{"formula": "AuCoSe2", "sg": "R-3m", "xc": "HSE06 hybrid DFT", "ε_∞": 11.2, "refraction index": 3.34, "refractive index anisotropy (Δn)": 0.032, "sub-bandgap reflectance": 0.291, "clamped-ion polarisability [Å³ per formula unit]": 14.5}
{"formula": "Y2GeO5", "sg": "C2/c", "case": "holes", "xc": "r²SCAN + SOC", "(PF/τ)_max (300 K) [×10¹⁰ W/(m K² s)]": 10, "(PF/τ)_max (600 K) [×10¹⁰ W/(m K² s)]": 10}
{"formula": "Li2IrIn", "sg": "F-43m", "case": "holes", "xc": "r²SCAN + SOC", "remark": "The undoped crystal's own electrons and holes change the coefficient by 10 μV/K or more up to 10²¹ per cm³ at 300 K, up to 10²¹ at 600 K and up to 10²¹ at 900 K, and the second set's often at heavier doping and lower temperature too. Those values, of which some even have their sign reversed, hang on the overlap, and on giving electrons and holes the same relaxation time. HSE06 gives these bands no gap", "Seebeck coefficient at 600 K and a carrier concentration of 1e+18 cm⁻³ [uV/K]": -10, "Seebeck coefficient at 600 K and a carrier concentration of 1e+19 cm⁻³ [uV/K]": -10, "Seebeck coefficient at 600 K and a carrier concentration of 1e+20 cm⁻³ [uV/K]": -10, "Seebeck coefficient at 600 K and a carrier concentration of 1e+21 cm⁻³ [uV/K]": -11}
{"formula": "1L MoS2 on an Au (111) electrode", "xc": "r²SCAN+rVV10", "unrelaxed work of separation W_sep [J m⁻²]": 0.640, "interface distance d [angstrom]": 2.79, "WF of the contact [eV]": 5.25, "change in vacuum level upon adsorption of the 2D material [eV]": -0.444}
{"formula": "In3Cu8Y", "sg": "R3m", "xc": "r2SCAN meta-GGA", "bare intraband plasma frequency ħω_p [eV]": 3.71, "minimum unscreened plasma energy over polarizations [eV]": 3.39, "energy of the lowest plasmon mode [eV]": 13.06, "Q_LSP (−ε′/ε″) at 633 nm": 0.46, "opaque-surface solar absorptance α_sol [%]": 33, "daylight transmission at 10 nm thickness [%]": 19}
{"formula": "ZnHg2S3", "sg": "Cmc21", "case": "H at an interstitial site", "xc": "r²SCAN with HSE06 band edges", "(+/0) donor level above the valence band [eV]": 1.25, "(+/0) donor level below the conduction band [eV]": 0.01}
{"formula": "Zn3MgSe4", "sg": "I-42m", "case": "neutral Se vacancy defect, selenium-rich environment", "xc": "r2SCAN meta-GGA", "E_f (unrelaxed) [eV]": 4.63, "Δμ_tot [μB]": 0.0}
{"formula": "Pd4SrSb2", "sg": "P42/mnm", "xc": "r2SCAN meta-GGA", "shear modulus G [GPa]": 35, "E-modulus [GPa]": 94}
{"formula": "calcium ferrite-type Al2CaO4", "sg": "Pnma", "xc": "HSE06 hybrid DFT", "computed direct band gap [eV]": 6.768}
{"formula": "SnNiLa2N", "sg": "P21/m", "xc": "r2SCAN meta-GGA", "average Bader charge of La [e]": 1.60, "average Bader charge of Ni [e]": -0.44, "average Bader charge of Sn [e]": -1.09, "average Bader charge of N [e]": -1.67}
{"formula": "Re (0001) coating on CoSi (001) (FeSi structure)", "xc": "r²SCAN+rVV10", "W_sep [J m⁻²]": 4.19, "work of adhesion (lesser of the work of separation and twice the metal surface energy) [J m⁻²]": 4.19, "contact angle (CA) [°]": 72, "interface spacing [angstrom]": 1.99}
{"formula": "Fe2Mg8O11", "sg": "P-1", "xc": "r2SCAN meta-GGA", "formation energy [eV atom⁻¹]": -2.62}
{"formula": "BaTe (100)/Cu2ZnSnS4 (001) stack, coincidence cell 2", "xc": "r²SCAN+rVV10 with HSE06 band edges", "valence band discontinuity ΔE_v (positive if higher in BaTe) [eV]": 0.256, "conduction band discontinuity ΔE_c (positive if higher in BaTe) [eV]": 0.970}
{"formula": "CuAu-ordered AlInAs2", "sg": "P-4m2", "xc": "r²SCAN+rVV10", "shear modulus G [GPa]": 35.5, "E-modulus [GPa]": 90.7, "Poisson's coefficient ν": 0.28, "D_calc [g cm⁻³]": 4.80, "bulk modulus −V(∂P/∂V) [GPa]": 68.6, "elastic anisotropy (universal index)": 0.58}
{"formula": "WZn3O5", "sg": "P3", "xc": "r2SCAN meta-GGA", "formation energy [eV atom⁻¹]": -1.69}
{"formula": "amorphous Ga50Ge30W20 oxide", "xc": "r²SCAN+rVV10", "remark": "a learned potential made the glass; this method failed its lab check; its conductivities tend to be low", "thermal conductivity (Allen-Feldman, 600 K) [W/mK]": 0.652}
{"formula": "Bi3Pd12Y", "sg": "P4/mmm", "xc": "r2SCAN meta-GGA", "EFG V_zz (Y) [×10²¹ V/m²]": 1.48, "yttrium electric field gradient (EFG) asymmetry parameter": 0.00}
{"formula": "Mg2SeBr2", "sg": "R-3m", "case": "at 300 K", "xc": "r²SCAN+rVV10", "κ_lat (a axis) [W/mK]": 5.0, "lattice thermal conductivity κ_l in the b direction [W/mK]": 5.0, "lattice thermal conductivity along the c axis [W/mK]": 0.76}
{"formula": "CaSc3Rh4", "sg": "R-3m", "case": "(0001) surface, ending in half a plane of Ca over Rh", "xc": "r2SCAN meta-GGA", "scalar surface stress ½ Tr f (positive if tensile) [N/m]": 1.9}
{"formula": "K4ReO5", "sg": "I4", "case": "(100) surface", "xc": "r2SCAN meta-GGA", "surface energy γ [J m⁻²]": 0.41}
{"formula": "TaP", "sg": "P63/mmc", "xc": "r2SCAN meta-GGA", "DOS near E_F (about ±0.2 eV) [states/eV per atom]": 0.451, "average Fermi velocity [10⁵ m/s]": 5.534, "Hill shear modulus [GPa]": 40.91, "Hill-averaged Young's modulus [GPa]": 113.0, "elastic modulus C11 [GPa]": 224.9, "elastic modulus C12 [GPa]": 194.5}
{"formula": "Pd2Ta5", "sg": "I4/mmm", "case": "+1.2% strain applied along the [100] axis", "xc": "EAM (force field)", "energy relative to the unstrained structure [meV atom⁻¹]": 0.754, "uniaxial tensile stress (negative in compression) [GPa]": 1.181}
{"formula": "Si (001) with a Ru2Si overlayer, with Ge segregation", "xc": "r²SCAN with HSE06 band edges", "remark": "this method failed its lab check", "Φ_Bn [eV]": 0.68, "Φ_Bp [eV]": 0.44}
{"formula": "RbCd4P2Bi", "sg": "R-3m", "xc": "mBEEF", "mean atomic volume [A^3/atom]": 28.5}